GGA-PBEsol gives Y2MnGa3 in P63/mmc a K0 of 81 GPa. GGA-PBEsol predicts that Zr2CoSi2 in Immm, orthorhombic has a formation energy from the elements of -0.96 eV atom⁻¹. r2SCAN+rVV10 predicts that MgC2S2O6F6 in R-3 has an average phonon frequency of the Mg atoms of 321 cm-1, an average phonon frequency of the C atoms of 971 cm-1, an average phonon frequency of the S atoms of 687 cm-1, an average phonon frequency of the O atoms of 522 cm-1 and an average phonon frequency of the F atoms of 378 cm-1. r2SCAN+rVV10 predicts that BaIn2PaBr8 in P2/m, monoclinic has an electron DOS effective mass of 7.3 m0, a conduction-band effective DOS at 300 K of 4.9e+20 per cm³, a gap to the next-higher conduction band in the same spin channel of 0.00 eV, a ΔE from CBM to opposite-spin CBM of 0.49 eV, a density of states effective mass of holes of 13 m0 and an effective density of states in the valence band at 300 K of 1.1e+21 per cm³.